YCo9Zn2 (P4/mbm, no. 127) by r2SCAN → energy above hull 59 meV/atom, cohesive energy 4.19 eV/atom, states at Fermi level 0.71 per eV per atom, unenhanced Sommerfeld coefficient 19.9 mJ/(mol K²), density 8.18 g/cm³
La2Cu6Si3 (P-62m, no. 189) by r2SCAN → energy above hull 116 meV/atom, cohesive energy 4.46 eV/atom, states at Fermi level 0.54 per eV per atom, unenhanced Sommerfeld coefficient 13.9 mJ/(mol K²), density 6.53 g/cm³
BaZn3Sb3 (R-3, no. 148) by r²SCAN+rVV10 → energy above hull 108 meV/atom, cohesive energy 2.62 eV/atom, states at Fermi level 0.33 per eV per atom, unenhanced Sommerfeld coefficient 5.39 mJ/(mol K²), density 5.68 g/cm³, formation energy with spin-orbit coupling -0.389 eV/atom
V3ZnC2 (P6_3/mmc, no. 194) by r2SCAN → energy above hull 21 meV/atom, cohesive energy 5.62 eV/atom, states at Fermi level 0.48 per eV per atom, unenhanced Sommerfeld coefficient 6.84 mJ/(mol K²), density 6.15 g/cm³
LiTi2Br8 (C2/m, no. 12) by r²SCAN+U+rVV10 → energy above hull 117 meV/atom, states at Fermi level 0.46 per eV per atom, unenhanced Sommerfeld coefficient 12.0 mJ/(mol K²), density 3.52 g/cm³
Sc6P3Se2S (C2/m, no. 12) by r2SCAN → energy above hull 13 meV/atom, cohesive energy 5.41 eV/atom, states at Fermi level 0.38 per eV per atom, unenhanced Sommerfeld coefficient 10.7 mJ/(mol K²), density 3.99 g/cm³
MoNi2Au (P4/mmm) by r2SCAN → energy above hull 95 meV/atom, cohesive energy 4.53 eV/atom, states at Fermi level 0.63 per eV per atom, unenhanced Sommerfeld coefficient 5.88 mJ/(mol K²), density 12.67 g/cm³, formation energy with spin-orbit coupling 0.047 eV/atom
ZrTeS (P3m1, no. 156) by r²SCAN+rVV10 → energy above hull 7 meV/atom, cohesive energy 5.27 eV/atom, states at Fermi level 0.04 per eV per atom, unenhanced Sommerfeld coefficient 0.30 mJ/(mol K²), density 5.15 g/cm³, formation energy with spin-orbit coupling -1.417 eV/atom
ScHfN2 (P6_3/mmc, no. 194) by r2SCAN → energy above hull 81 meV/atom, cohesive energy 7.02 eV/atom, states at Fermi level 0.26 per eV per atom, unenhanced Sommerfeld coefficient 2.48 mJ/(mol K²), density 9.03 g/cm³, formation energy with spin-orbit coupling -2.027 eV/atom
Sr2Mg3InSn4 (P-4m2, no. 115) by r2SCAN → energy above hull 46 meV/atom, cohesive energy 2.86 eV/atom, states at Fermi level 0.18 per eV per atom, unenhanced Sommerfeld coefficient 4.2 mJ/(mol K²), density 4.87 g/cm³, formation energy with spin-orbit coupling -0.440 eV/atom
Y2PdPt3In2 (P3m1) by r2SCAN → energy above hull 0.0 meV/atom, cohesive energy 5.31 eV/atom, states at Fermi level 0.57 per eV per atom, unenhanced Sommerfeld coefficient 10.80 mJ/(mol K²), density 11.3 g/cm³, formation energy with spin-orbit coupling -1.009 eV/atom
MnNi6Pt12 (R-3, no. 148) by r2SCAN → energy above hull 50 meV/atom, cohesive energy 5.39 eV/atom, states at Fermi level 0.93 per eV per atom, unenhanced Sommerfeld coefficient 41.8 mJ/(mol K²), density 17.19 g/cm³, formation energy with spin-orbit coupling -0.149 eV/atom